* SrCaCuGeSi2 (space group Fmmm, orthorhombic), (010) slab, top layer 0.5 Sr (out of SrCa), then CuGeSi2 and, on the other side, top layer Sr0.5Ca (out of SrCa), then CuGeSi2: r2SCAN average surface formation energy 1.17 J/m^2, average of the principal surface stresses (mean of both faces, tension positive) 0.3 N/m
* Tm8Ni3Pt21 (space group Fm-3m, cubic): r2SCAN theoretical density 17.81 g/cm³, energy relative to competing phases 25 meV per atom, DOS at EF 0.70 per eV per atom
* NaLiAg2Cl4 (space group Pmn2_1, orthorhombic): r2SCAN+rVV10 E_hull 20 meV per atom, cohesion energy 3.18 eV per atom, theoretical density 3.97 g/cm³
* Hf2NbCo9 (space group R-3m): PET-OMat-S (machine-learned potential) (remark: without LO-TO splitting) top zone-centre optical mode 349 cm-1
* orthorhombic MgSiN2 (space group Pna21), -0.8% biaxial strain in the (001) plane: PBEsol min. optical phonon freq. at Γ (imag. as negative) 208.0 cm-1, average electronic part of the relative permittivity 4.404, long-wavelength index of refraction (isotropic average) 2.099
* CuHfO3 (space group P-1, triclinic): r2SCAN max. atomic moment 0.66 μB, net magnetization 0.00 T, lowest energy among non-FM spin configurations, referenced to FM -12 meV per magnetic atom
* Sr2CaAu (space group Cmcm, orthorhombic): r2SCAN bulk elastic modulus 20 GPa
* Fe(PO4)F (space group C2/c, monoclinic): r2SCAN+U vibrational free energy F_vib at T = 50 K 78 meV per atom, vibrational free energy F_vib at T = 100 K 76 meV per atom, vibrational free energy F_vib at T = 200 K 67 meV per atom, vibrational free energy F_vib at T = 298 K 51 meV per atom, vibrational free energy F_vib at T = 600 K -31 meV per atom, vibrational free energy F_vib at T = 1000 K -193 meV per atom
* Zr4IrAu (space group F-43m, cubic): r2SCAN electronic DOS at the Fermi energy 0.76 per eV per atom
* AgScF4 (space group Cmmm, orthorhombic): r2SCAN E_hull 75 meV per atom, cohesion energy 4.89 eV per atom, theoretical density 4.09 g/cm³
* Ge(110) covered by LaZn5(10-10): r2SCAN+rVV10 minimum interfacial distance 2.50 Å, interface dipole (ID) -0.746 eV
* RbBa2PuO6 (space group P2_1/c, monoclinic): HSE06 computed smallest direct band-gap energy Eg,dir 3.44 eV
* Ba2CoRhGa6 (space group R-3m, rhombohedral): r2SCAN modulus of the cobalt nuclear quadrupole coupling e²Qq/h 23.6 MHz, highest NQR transition frequency for Co 5.04 MHz, EFG Vzz (Rh) 4.71 ×10²¹ V/m², electric field gradient asymmetry η at the rhodium nucleus 0.03, EFG Vzz (Ga) -11.5 ×10²¹ V/m², electric field gradient asymmetry η at the gallium nucleus 0.23
* β-Nb2C (space group P-31m): r2SCAN average Bader charge of Nb 0.99 e, average Bader charge of C -1.98 e
* Sr2Ag2USe5 (space group C2/m, monoclinic): r2SCAN+rVV10 shifted to the HSE06 gap principal refractive index at 589 nm (axis inclined 18° to c) 2.72, RI at 589 nm (vibration direction 49° from a) 2.85, real part of the refractive index for E ∥ b at 589 nm 3.26
* 1T-NbSe2 (space group P-3m1, trigonal), uniaxially strained by +1.5% along [1-100], zero transverse strain: r2SCAN+D3(BJ) near-Fermi-level density of states (DOS, window half-width ≈ 0.2 eV) 0.625 states/eV per atom, average Fermi velocity 4.377 10⁵ m/s, strain energy per atom 1.592 meV per atom, stress along the uniaxial loading direction (positive for tension) 1.942 GPa
* ZnAgCu (space group I4mm, tetragonal): SOGGA cell volume per atom 13.7 Å3/atom
* ZrPd15Bi4 (space group P4/mmm, tetragonal): r2SCAN occupation n_6p per Bi atom 3.0, mean energy of the filled bismuth 6p states measured from the Fermi level -4.63 eV
* Rb2KCu2Cl7 (space group I4/mmm): HSE06 computed Eg 0.00 eV
* BaSrNF (space group R3m): r2SCAN largest linear electro-optic coefficient 16.8 pm/V, largest EO figure of merit n³r 197 pm/V, maximum n³r/ε with ε along the applied field 10.3 pm/V
* Ag2BaSrSb2 (space group P-4m2): HSE06 min. optical phonon freq. at Γ (imag. as negative) -31.00 cm-1
* YPt5Sb (space group P4/mmm, tetragonal): r2SCAN plasma frequency ωp 2.8 eV, RMS Fermi speed 0.65 ×10⁶ m/s, Fermi-level density of states g(EF) summed over spin 0.13 per eV per atom, electron-phonon interaction constant λel-ph 0.12, electron-phonon coupling parameter for transport 0.12, phonon energy at which the cumulative transport electron-phonon coupling reaches half its total 11 meV
* BaSr2ZnO4 (space group Cmcm, orthorhombic), (001) slab, top layer half a layer of BaZnO, then O, from the bulk band edges: r2SCAN CBM depth below vacuum 1.00 eV
* NaIr5P3 (space group P4/nmm, tetragonal): r2SCAN cell volume per atom 15.3 Å3/atom
* KPaO3 (space group Pm-3m, cubic): HSE06 computed smallest direct band-gap energy Eg,dir 5.36 eV, computed E_gap with SO coupling 4.29 eV
* Heusler Rh2MnSn, (111) slab, top layer Mn, then Rh: r2SCAN WF 3.77 eV
* Pb4ZnTeSe4 (space group I4/m, tetragonal): PET-OMAD-S (machine-learned potential) min. optical phonon freq. at Γ (imag. as negative) -57.52 cm-1
* LaPS (space group Pnma, orthorhombic), for T = 300 K: r2SCAN (remark: metallic, and in good metals electrons carry most of the heat; the lattice part leaves out scattering by electrons, so may be too high) κL 6.7 W/m-K, phonon thermal conductivity of the isotopically pure crystal 6.7 W/m-K, lattice thermal conductivity at a grain size of 100 nm 4.7 W/m-K, phonon thermal diffusivity 4.0 mm²/s, CV per unit volume 1.67 MJ/(m³ K), anharmonic phonon linewidth as a percentage of phonon frequency (weighted by heat capacity) 1.2
* InGaAlSb3 (space group Imm2, orthorhombic): r2SCAN+rVV10 mean Bader atomic volume of indium 26.6 Å3, mean Bader atomic volume of gallium 21.0 Å3, mean Bader atomic volume of aluminum 10.4 Å3, mean Bader atomic volume of antimony 42.0 Å3
* amorphous AlHfOx (Al:Hf = 58:42): r2SCAN+rVV10 (remark: a learned potential made the glass; this method failed its lab check; its conductivities tend to be low) Allen–Feldman (AF) thermal conductivity at T = 300 K 0.952 W/m-K, 300 K thermal diffusivity 0.373 mm²/s
* CdZn3Se4 (space group P-43m), (210) surface, ending in Cd (out of CdZn) over Se, half a plane of Zn and Se, from the bulk band edges: r2SCAN CBM depth below vacuum 3.86 eV
* CrSe2 (space group P-3m1, trigonal): r2SCAN + SOC magnetocrystalline anisotropy coefficient -0.63 MJ/m³, magnetic anisotropy ΔE -0.24 meV per magnetic atom, spin-only saturation magnetization μ₀M_s 0.44 T